## Ca₂SrBaSb₂O (space group I4mm), (001) plane strained biaxially by -3.6%, remaining dimensions unchanged
DFT-PBEsol results
total energy per atom referenced to zero strain: 31.30 meV atom⁻¹
⟨σ∥⟩ (tension positive): -5.388 GPa

## MgZn4STe4 (space group I-4m2), +4.5% uniaxial strain along [110], other dimensions held
SevenNet-0 (machine-learned potential) results
total energy per atom referenced to zero strain: 10.13 meV atom⁻¹
uniaxial tensile stress (negative in compression): 2.503 GPa

## Cs₂Sr₂PBi (space group P4mm), (100)-plane biaxial strain: -1.5%
DFT-PBEsol results
total energy per atom referenced to zero strain: 2.397 meV atom⁻¹
⟨σ∥⟩ (tension positive): -0.610 GPa

## Ga₂CuAgO₄ (space group P6̄m2), (0001)-plane biaxial strain: -2.4%
DFT-r2SCAN results
total energy per atom referenced to zero strain: 13.91 meV atom⁻¹
⟨σ∥⟩ (tension positive): -8.516 GPa

## K2Ca2BiAs (space group P4mm), +0.75% biaxial strain in the (001) plane
DFT (LDA) results
total energy per atom referenced to zero strain: 0.401 meV atom⁻¹
⟨σ∥⟩ (tension positive): 0.247 GPa

## quartz (SiO₂) (space group P3₂21), (0001)-plane biaxial strain: -2%
non-SCC DFTB (tight binding) results
total energy per atom referenced to zero strain: 2.455 meV atom⁻¹
⟨σ∥⟩ (tension positive): -1.670 GPa

## PbSn₃Si₂ (space group Imm2), (100)-plane biaxial strain: +2.4%
PET-OMat-S (machine-learned potential) results
total energy per atom referenced to zero strain: 8.290 meV atom⁻¹
⟨σ∥⟩ (tension positive): 1.674 GPa

## InCoMn₂ (space group F4̄3m), (111)-plane biaxial strain: -1.5%
CHGNet 0.3.0 (machine-learned potential) results
remark: not the ground state
total energy per atom referenced to zero strain: 3.473 meV atom⁻¹
⟨σ∥⟩ (tension positive): -2.598 GPa

## CdSnSb2 (space group I-42d), +1.2% biaxial strain in the (100) plane
DFT-HSE06 results
total energy per atom referenced to zero strain: 2.244 meV atom⁻¹
⟨σ∥⟩ (tension positive): 0.862 GPa

## Cd₃MgS₃Se (space group P3m1), (0001)-plane biaxial strain: -2.4%
DFT-r2SCAN results
total energy per atom referenced to zero strain: 8.566 meV atom⁻¹
⟨σ∥⟩ (tension positive): -2.274 GPa

## ZrHfN₂ (space group C2/m), (001) plane strained biaxially by +1%, remaining dimensions unchanged
PET-OMAD-S (machine-learned potential) results
total energy per atom referenced to zero strain: 4.180 meV atom⁻¹
⟨σ∥⟩ (tension positive): 5.594 GPa

## HfO₂ (space group P4₂/nmc), +1.6% uniaxial deformation along [110], cell otherwise fixed
PET-OMat-S (machine-learned potential) results
total energy per atom referenced to zero strain: 4.066 meV atom⁻¹
uniaxial tensile stress (negative in compression): 7.184 GPa